DFT results

Q: What does DFT (r2SCAN) give for CoCuGe2Y [I-4m2]?
A: The volume is 16 Å³/atom.

Task: estimate the DFT (r2SCAN) result for CuO14S2Tb2Te2 [P-1].
Answer: bulk modulus 59 GPa

Q: What does DFT (r2SCAN) give for AgTiZn4 [P4/mmm]?
A: The nearest neighbours (Zn–Zn) is 2.63 Å, the nearest neighbours (Ag–Zn) is 2.77 Å and the nearest neighbours (Ti–Zn) is 2.77 Å.

Q: What does r2SCAN+rVV10 give for Pt(111) on LiYF4(101) (scheelite structure)?
A: The spacing is 2.28 Å.

Task: estimate the r2SCAN+rVV10 result for C2TeTm2 [C2/c].
Answer: bulk modulus 87 GPa

Q: What does LAK give for Pt3Sn4 [R-3m]?
A: The density of states within about 0.4 eV of the Fermi level is 0.298 states/eV per atom.

Q: What does PET-OMat-S (machine-learned potential) give for C2Ga2VZr3 [P-3m1]?
A: The shear modulus (Hill average) is 81.11 GPa, the Young's modulus (Hill average) is 199.7 GPa, the elastic constant C11 is 232.2 GPa, the elastic constant C12 is 73.72 GPa, the elastic constant C13 is 71.24 GPa and the elastic constant C33 is 218.0 GPa.

Task: estimate the DFT (r2SCAN) result for HfSb2 [Pnnm].
Answer: resistivity times mean free path along worst axis 134 ×10⁻¹⁶ Ω m²

Q: What does r2SCAN+rVV10 give for C10H21NO7Zn [P-1]?
A: The electron density of states mass is 8.7 m_e, the effective density of conduction states at 300 K is 6.4e+20 per cm³, the distance to the next conduction band is 0.04 eV, the hole mass is 13 m_e, the hole density of states mass is 9.5 m_e and the effective density of valence states at 300 K is 7.3e+20 per cm³.

Task: estimate the r2SCAN with HSE06 band edges result for the crystalline Mo3HfC4/a-HfO2 interface, with 2 O/nm² at the interface (remark: a learned potential made the glass; doubtful).
Answer: hole barrier 3.935 eV

Q: What does r2SCAN+rVV10 give for F2IrO [Pca21]?
A: The field gradient Vzz (O) is -9.29 ×10²¹ V/m², the field gradient's asymmetry (O) is 0.39, the quadrupole coupling size (O) is 5.75 MHz and the highest NQR line (O) is 1.68 MHz.

Task: estimate the DFT (r2SCAN) result for ZnCr2Se4 [Fd-3m] (at 300 K).
Answer: frequency below which heat is carried (50%) 48 cm-1 and frequency below which heat is carried (90%) 114 cm-1